Calculated properties

Task: estimate the r²SCAN result for Na2Si2O5 [Pbcn].
Answer: vibrational entropy (50 K) 9.9 J/(mol K), vibrational entropy (100 K) 39.6 J/(mol K), vibrational entropy (200 K) 103.5 J/(mol K), vibrational entropy (298 K) 158.4 J/(mol K), vibrational entropy (600 K) 282.6 J/(mol K) and vibrational entropy (1000 K) 387.0 J/(mol K)
Measurements on it find a standard entropy of 39.4 cal/(mol K) (α, 298 K).

Task: estimate the r²SCAN+rVV10 result for BaCrSe3 [C2221].
Answer: energy above hull 58 meV/atom, cohesive energy 4.15 eV/atom, states at Fermi level 0.51 per eV per atom, unenhanced Sommerfeld coefficient 6.00 mJ/(mol K²) and density 5.71 g/cm³